Calculated properties

formula & symmetry & functional & result \\
\hline
tetragonal InY4Zn & P4/mmm & DFT (r2SCAN) & Y 4d partial density of states at the Fermi level per eV per Y atom 0.69; Zn 3d partial density of states at the Fermi level per eV per Zn atom 0.013; In 5s partial density of states at the Fermi level per eV per In atom 0.013; In 5p partial density of states at the Fermi level per eV per In atom 0.30 \\
orthorhombic Ag3Br6K & Cmmm & r2SCAN+rVV10 & Ag 4d partial density of states at the Fermi level per eV per Ag atom 0.31; Br 4p partial density of states at the Fermi level per eV per Br atom 0.35 \\
La3Ag2Ga7 & R-3m & DFT (r2SCAN) & La 5d partial density of states at the Fermi level per eV per La atom 0.67; La 4f partial density of states at the Fermi level per eV per La atom 0.072; Ag 4d partial density of states at the Fermi level per eV per Ag atom 0.041; Ga 4s partial density of states at the Fermi level per eV per Ga atom 0.027; Ga 4p partial density of states at the Fermi level per eV per Ga atom 0.22 \\
NiAs-type vanadium monophosphide & - & DFT (r2SCAN) & V 3d partial density of states at the Fermi level per eV per V atom 0.64; P 3p partial density of states at the Fermi level per eV per P atom 0.085 \\
Ca2Rh3Sb & R-3m & DFT (r2SCAN) & Ca 3d partial density of states at the Fermi level per eV per Ca atom 0.14; Rh 4d partial density of states at the Fermi level per eV per Rh atom 0.67; Sb 5s partial density of states at the Fermi level per eV per Sb atom 0.022; Sb 5p partial density of states at the Fermi level per eV per Sb atom 0.35 \\
La4Ni3Au & Pmm2 & DFT (r2SCAN) & La 5d partial density of states at the Fermi level per eV per La atom 0.93; La 4f partial density of states at the Fermi level per eV per La atom 0.094; Ni 3d partial density of states at the Fermi level per eV per Ni atom 0.30; Au 5d partial density of states at the Fermi level per eV per Au atom 0.063 \\
tetragonal AgNi4Zn5 & P4/mmm & DFT (r2SCAN) & Ni 3d partial density of states at the Fermi level per eV per Ni atom 0.39; Ag 4d partial density of states at the Fermi level per eV per Ag atom 0.046; Zn 3d partial density of states at the Fermi level per eV per Zn atom 0.008 \\
Ti4Al5 & I4/mmm & DFT (r2SCAN) & Ti 3d partial density of states at the Fermi level per eV per Ti atom 1.22; Al 3p partial density of states at the Fermi level per eV per Al atom 0.25 \\
orthorhombic CuIrPt2 & Cmmm & DFT (r2SCAN) & Ir 5d partial density of states at the Fermi level per eV per Ir atom 1.07; Pt 5d partial density of states at the Fermi level per eV per Pt atom 0.59; Cu 3d partial density of states at the Fermi level per eV per Cu atom 0.24 \\
Sc6Hf2Zr & P-6m2 & DFT (r2SCAN) & Sc 3d partial density of states at the Fermi level per eV per Sc atom 0.75; Hf 5d partial density of states at the Fermi level per eV per Hf atom 0.88; Zr 4d partial density of states at the Fermi level per eV per Zr atom 1.14 \\
La3Pd4Al7 & C2/m & DFT (r2SCAN) & La 5d partial density of states at the Fermi level per eV per La atom 0.70; La 4f partial density of states at the Fermi level per eV per La atom 0.071; Pd 4d partial density of states at the Fermi level per eV per Pd atom 0.15; Al 3p partial density of states at the Fermi level per eV per Al atom 0.38 \\
orthorhombic Mg2Sc & Cmcm & DFT (r2SCAN) & Sc 3d partial density of states at the Fermi level per eV per Sc atom 1.56 \\
CaFe2SiC & Cmcm & DFT (r2SCAN) & Ca 3d partial density of states at the Fermi level per eV per Ca atom 0.20; Fe 3d partial density of states at the Fermi level per eV per Fe atom 0.70; Si 3p partial density of states at the Fermi level per eV per Si atom 0.22; C 2p partial density of states at the Fermi level per eV per C atom 0.20 \\
trigonal BaCu2LaSi2 & P-3m1 & DFT (r2SCAN) & Ba 5d partial density of states at the Fermi level per eV per Ba atom 0.18; La 5d partial density of states at the Fermi level per eV per La atom 0.32; La 4f partial density of states at the Fermi level per eV per La atom 0.061; Cu 3d partial density of states at the Fermi level per eV per Cu atom 0.12; Si 3p partial density of states at the Fermi level per eV per Si atom 0.53 \\
Ti3Pd5 & P4/mmm & DFT (r2SCAN) & Ti 3d partial density of states at the Fermi level per eV per Ti atom 0.89; Pd 4d partial density of states at the Fermi level per eV per Pd atom 0.16 \\
tetragonal AgIn8Y2 & P4/mmm & DFT (r2SCAN) & Y 4d partial density of states at the Fermi level per eV per Y atom 0.50; Ag 4d partial density of states at the Fermi level per eV per Ag atom 0.067; In 5s partial density of states at the Fermi level per eV per In atom 0.097; In 5p partial density of states at the Fermi level per eV per In atom 0.25 \\
tetragonal Ir5Pt & P4/mmm & DFT (r2SCAN) & Ir 5d partial density of states at the Fermi level per eV per Ir atom 0.98; Pt 5d partial density of states at the Fermi level per eV per Pt atom 0.95 \\
cubic AuPdScY & F-43m & DFT (r2SCAN) & Y 4d partial density of states at the Fermi level per eV per Y atom 0.71; Sc 3d partial density of states at the Fermi level per eV per Sc atom 0.88; Pd 4d partial density of states at the Fermi level per eV per Pd atom 0.22; Au 5d partial density of states at the Fermi level per eV per Au atom 0.11 \\
orthorhombic FeNi4Pt & Cmmm & DFT (r2SCAN) & Fe 3d partial density of states at the Fermi level per eV per Fe atom 0.40; Ni 3d partial density of states at the Fermi level per eV per Ni atom 0.66; Pt 5d partial density of states at the Fermi level per eV per Pt atom 0.26 \\
triclinic Pd2SbSn8 & P1 & DFT (r2SCAN) & Pd 4d partial density of states at the Fermi level per eV per Pd atom 0.17; Sn 5s partial density of states at the Fermi level per eV per Sn atom 0.080; Sn 5p partial density of states at the Fermi level per eV per Sn atom 0.30; Sb 5s partial density of states at the Fermi level per eV per Sb atom 0.050; Sb 5p partial density of states at the Fermi level per eV per Sb atom 0.41 \\
rhombohedral Cu15Pd2Sr2 & R-3m & DFT (r2SCAN) & Sr 4d partial density of states at the Fermi level per eV per Sr atom 0.35; Pd 4d partial density of states at the Fermi level per eV per Pd atom 0.21; Cu 3d partial density of states at the Fermi level per eV per Cu atom 0.091 \\
monoclinic AsLa4PSe2 & P2/m & r2SCAN+rVV10 & La 5d partial density of states at the Fermi level per eV per La atom 0.60; La 4f partial density of states at the Fermi level per eV per La atom 0.10; As 4s partial density of states at the Fermi level per eV per As atom 0.001; As 4p partial density of states at the Fermi level per eV per As atom 0.070; P 3p partial density of states at the Fermi level per eV per P atom 0.059; Se 4p partial density of states at the Fermi level per eV per Se atom 0.062 \\
orthorhombic MoRuTi3 & Cmcm & DFT (r2SCAN) & Ti 3d partial density of states at the Fermi level per eV per Ti atom 0.71; Mo 4d partial density of states at the Fermi level per eV per Mo atom 0.86; Ru 4d partial density of states at the Fermi level per eV per Ru atom 0.47 \\
tetragonal Ga4Hf2Zr & I4/mmm & DFT (r2SCAN) & Hf 5d partial density of states at the Fermi level per eV per Hf atom 0.87; Zr 4d partial density of states at the Fermi level per eV per Zr atom 0.92; Ga 4s partial density of states at the Fermi level per eV per Ga atom 0.009; Ga 4p partial density of states at the Fermi level per eV per Ga atom 0.16 \\